tetragonal BeRuSi in I4mm | DFT-PBEsol | volume of the conventional unit cell 66.32 Å³ | number of atoms in the cell 6
orthorhombic V$_5$Ru$_6$Zn in Cmmm | PET-MAD-S 1.6 (machine-learned potential) | volume of the conventional unit cell 321.6 Å³ | number of formula units Z 2
BaMg(SeO4)2 in R-3 | DFT (r2SCAN) | volume of the conventional unit cell (hexagonal axes) 496.1 Å³ | number of atoms in the cell 36
orthorhombic SiC$_3$ in Imm2 | PET-MAD-S 1.6 (machine-learned potential) | volume of the conventional unit cell (16 atoms) 128.5 Å³
tetragonal LaLuCu$_2$O$_2$Se$_2$ in P4mm | MACE-MPA-0 (machine-learned potential) | volume of the conventional unit cell (Z = 1) 140.0 Å³
RbLi₂NiF₆ in No. 2 | r²SCAN+U | volume of the conventional unit cell 255.6 Å³ | number of formula units Z 2
trigonal Cs$_2$LiCoCl$_6$ in P-3m1 | DFT (r2SCAN) | volume of the conventional unit cell (Z = 1) 266.3 Å³
WZnGa2 in I-4m2 | SevenNet-0 (machine-learned potential) | volume of the conventional unit cell (Z = 2) 117.6 Å³
hexagonal Nb$_2$Tl$_{13}$In$_2$S$_3$ in P-6m2 | DFT (r2SCAN) | volume of the conventional unit cell 527.8 Å³ | number of atoms in the cell 20 | volume per atom 26.39 Å³
monoclinic Ti$_2$Ag$_2$ZnF$_{14}$ in C2/m | hybrid DFT (HSE06) | volume of the conventional unit cell (38 atoms) 508.6 Å³
monoclinic Hf$_3$Se$_4$Te$_2$ in C2/m | rev-vdW-DF2 | volume of the conventional unit cell 482.8 Å³ | number of atoms in the cell 18
trigonal InAlPSb in P3m1 | DFT (r2SCAN) | volume of the conventional unit cell 109.1 Å³ | number of formula units Z 1 | volume per atom 27.26 Å³
monoclinic Li$_2$ScBiS$_4$ in C2/m | PET-MAD-S 1.6+D3(BJ) (machine-learned potential) | volume of the conventional unit cell 307.6 Å³ | number of atoms in the cell 16
monoclinic Cu$_2$MgSiSeTe$_3$ in Cm | DFT-PBEsol | volume of the conventional unit cell 410.9 Å³ | number of atoms in the cell 16
monoclinic Sc$_4$HfZrN$_4$ in C2/m | TM | volume of the conventional unit cell 280.6 Å³ | number of atoms in the cell 20
Al2S3 in Cc | BEEF-vdW | volume of the conventional unit cell (20 atoms) 449.4 Å³ | volume per atom 22.47 Å³
triclinic Cd$_2$SiGeP$_3$As in P1 | DFT (r2SCAN) | volume of the conventional unit cell 180.0 Å³ | number of formula units Z 1
monoclinic HgInAsSe in Cm | DFT-PBEsol | volume of the conventional unit cell (8 atoms) 228.0 Å³
orthorhombic Ni$_8$Cu$_3$ZnGa$_2$Ge$_5$ in Amm2 | DFT (r2SCAN) | volume of the conventional unit cell (Z = 2) 497.4 Å³
triclinic CrP$_2$O$_7$ in P-1 | r²SCAN+U | volume of the conventional unit cell (Z = 2) 240.4 Å³
rhombohedral Ga$_2$Al$_2$BP$_5$ in R3m | GFN1-xTB (tight binding) | volume of the conventional unit cell (hexagonal axes, Z = 3) 599.8 Å³ | volume per atom 19.99 Å³
hexagonal rhodium monoarsenide in P6$_3$/mmc | DFT-PBEsol | volume of the conventional unit cell (4 atoms) 63.52 Å³ | volume per atom 15.88 Å³
monoclinic Sc$_3$C$_2$ in P2/m | DFT (r2SCAN) | volume of the conventional unit cell (Z = 4) 319.0 Å³
tetragonal ditungsten nitride in P4$_2$/mnm | mBEEF | volume of the conventional unit cell 73.27 Å³ | number of atoms in the cell 6